Computed values

Within r2SCAN, Nb5W4Mn (space group P4/mmm) is found to have an E<sub>f</sub> of 0.00 eV/atom.
Within LDA, Ti<sub>3</sub>Co<sub>2</sub>Ag<sub>3</sub> (space group P-62m) (remark: doubtful: it includes the strain energy of another functional's geometry) is found to have an E<sub>f</sub> of -0.20 eV/atom.
EuMnNH<sub>2</sub> (space group P4/mmm) was studied in r2SCAN, where its E<sub>f</sub> equals -0.70 eV/atom.
Within r2SCAN+U, Cs<sub>2</sub>Fe<sub>2</sub>P<sub>3</sub>O<sub>8</sub>F<sub>7</sub> (space group Aea2) is found to have an E<sub>f</sub> of -2.61 eV/atom.